{"compound": "BaMgO2", "space_group": "P3121", "method": "DFT (r2SCAN)", "elastic constant (C11) [GPa]": 144, "elastic constant (C12) [GPa]": 64.1, "elastic constant (C13) [GPa]": 55.8, "elastic constant (C33) [GPa]": 140, "elastic constant (C44) [GPa]": 45.2, "elastic constant (C14) [GPa]": -3.4}
{"compound": "ZrNb3(PO4)6(10-14) surface", "space_group": "R3", "system": "ZrNbO4 termination above O, from the bulk band edges", "method": "DFT (r2SCAN)", "surface electron affinity [eV]": 4.47}
{"compound": "CaIn2P2(0001)/YF3(101) stack", "method": "r²SCAN+rVV10", "work of separation [J/m²]": 0.61, "shortest distance across [Å]": 2.22, "interface dipole [eV]": 0.46}
{"compound": "C11H19ClN2Pd", "space_group": "P-1", "method": "r²SCAN+rVV10", "nearest neighbours (N–H) [Å]": 1.02, "nearest neighbours (H–C) [Å]": 1.08, "nearest neighbours (N–C) [Å]": 1.34, "nearest neighbours (Pd–C) [Å]": 2.01, "nearest neighbours (Pd–Cl) [Å]": 2.33}